[HSE06] RbAgHgS2 in I-4m2: conventional cell volume = 260.5 Å³, number of atoms in the cell = 10
[SevenNet-l3i5 (machine-learned potential)] Sr4Nb3SbO14 in Cm: cell volume (44 atoms) = 639.5 Å³
[GGA-PBEsol] InGaSb2 in P3m1: cell volume (4 atoms) = 126.3 Å³
[r²SCAN] scheelite-type potassium pertechnetate: cell volume = 403.9 Å³, number of formula units Z = 4
[SevenNet-0 (machine-learned potential)] RuNi in R-3m: conventional cell volume (hexagonal axes) = 75.44 Å³, number of atoms in the cell = 6, volume per atom = 12.57 Å³
[PET-OMAD-S (machine-learned potential)] Zr5Sc3Pb8 in Cm: unit-cell volume = 771.9 Å³, number of atoms in the cell = 32, volume per atom = 24.12 Å³
[optB86b-vdW] hexagonal MnPtGa in P63/mmc: unit cell volume = 88.44 Å³, number of atoms in the cell = 6
[r²SCAN] La2Ir5B4 in Fmmm: volume of the conventional unit cell (44 atoms) = 637.1 Å³